DFT results

| crystal | theory | harmonic C_v(298 K) from PBEsol [J/(mol K)] | measured |
|---|---|---|---|
| β-MnO2 | PBEsol, harmonic, at constant volume | 52.8 | heat capacity = 54.14 J/(mol K) (pyrolusite, 298 K) |